Calculated properties

## Ge3C in C2/m, monoclinic
PBE results
unit cell volume: 278.8 Å³
number of formula units Z: 4

## Mg2SbAsO6 in Cmcm, orthorhombic
MACE-MPA-0 (machine-learned potential) results
unit cell volume (40 atoms): 541.1 Å³
volume per atom: 13.53 Å³

## Sc2InN3 in Pmmn, orthorhombic
HSE06 results
unit cell volume (12 atoms): 140.4 Å³

## Sc2Pd2Pb in P4/mbm, tetragonal
r2SCAN results
unit cell volume (Z = 2): 195.7 Å³